Computed values

C10H10CdCl2N2 (space group P2_1/c)
functional: r²SCAN+rVV10
electron band mass: 5.00 m₀

cesium lithium scandium chloride (Cs2LiScCl6) (space group R-3m), Gd_Li center
functional: r²SCAN+rVV10 with HSE06 band edges
remark: further charges may be stable
zero-phonon line (ZPL) for hole capture at q = +1: 3.64 eV
relaxation energy E_rel (hole capture, initial charge +1): 0.83 eV
mean energy of the phonons coupled to hole capture by a centre of charge +1: 33 meV
lower limit on the Huang–Rhys factor for hole capture by a center of charge +1: 25.1
emission peak energy for radiative hole capture in charge state +1: 2.81 eV

cesium rubidium cadmium hydride (CsRbCdH4) (space group Cmcm)
functional: r²SCAN shifted to the HSE06 gap
direct optical absorption onset E_onset at 1 μm⁻¹: 4.44 eV
calculated absorption onset relative to the band gap: 0.27 eV
direct optical absorption onset E_onset at 10 μm⁻¹: 4.81 eV
589 nm absorption coefficient due to k-conserving transitions: 0.00 per μm
theoretical maximum power conversion efficiency of a 0.5 μm thick solar cell from direct absorption: 0.0 %

aluminum selenate (space group R-3)
functional: DFT (r2SCAN)
incompressibility: 61 GPa